r2SCAN with HSE06 band edges gives Si incorporated on the B sublattice (Si$_{\mathrm{B}}$) in heidornite (Na$_2$Ca$_3$B$_5$O$_8$(SO$_4$)$_2$(OH)$_2$Cl) (8f (0.17, 0.01, 0.82), growth conditions giving the lowest defect formation energy) a formation energy with Fermi level in mid gap of 1.57 eV.
r2SCAN+rVV10 with HSE06 band edges gives antisite Cd on the Hg sublattice (Cd$_{\mathrm{Hg}}$) in ordered Hg$_{0.25}$Cd$_{0.75}$Se (P$\bar{4}$3m) (Δμ at the growth limit of lowest defect ΔH$_f$) a formation energy with Fermi level in mid gap of -0.06 eV.
r2SCAN with HSE06 band edges gives Tm incorporated on the Mg sublattice (Tm$_{\mathrm{Mg}}$) in periclase (MgO) (Δμ at the growth limit of lowest defect ΔH$_f$) (remark: further charges may be stable) a formation energy with Fermi level in mid gap of 0.05 eV.
r2SCAN+rVV10 with HSE06 band edges gives a missing Se atom (v$_{\mathrm{Se}}$) in orthorhombic Sb$_2$Se$_3$ (Wyckoff position 4c at (0.21, 0.25, 0.31), growth conditions giving the defect its lowest formation energy) (remark: further charges may be stable) a formation energy with Fermi level in mid gap of 0.75 eV.
r2SCAN with HSE06 band edges predicts that a missing O atom (v$_{\mathrm{O}}$) in SrSnTeO$_6$ (P312) (Δμ at the growth limit of lowest defect ΔH$_f$) (remark: further charges may be stable) has a formation energy with Fermi level in mid gap of 1.90 eV.
r2SCAN+rVV10 with HSE06 band edges gives Fe on Ga's site in Ba2YGaTe5 (Cmc21) (in the growth that favours it most) a formation energy with Fermi level in mid gap of 0.16 eV.
r2SCAN with HSE06 band edges predicts that F incorporated on the S sublattice (F$_{\mathrm{S}}$) in Sr$_3$B$_2$S$_6$ (C2/c) (8f (0.22, 0.31, 0.78), growth conditions giving the lowest defect formation energy) has a formation energy with Fermi level in mid gap of 1.22 eV.
r2SCAN with HSE06 band edges predicts that antisite O on the N sublattice (O$_{\mathrm{N}}$) in Ba$_3$P$_6$O$_6$N$_8$ (P$\bar{3}$) (Wyckoff position 6g (0.02, 0.33, 0.4), in equilibrium with the host's decomposition products) has a formation energy with Fermi level in mid gap of 1.56 eV.